Computed values

When Mn4Pd7Ge6 (space group Im-3m, #229) is calculated with PBE (remark: another spin order may be lower), the M_tot is 16.91 μB per formula unit.
We ran PBEsol on CdCu3SnSiO8 (space group R3m) (remark: another spin order may be lower) and found that its M_tot is 3.00 μB per formula unit.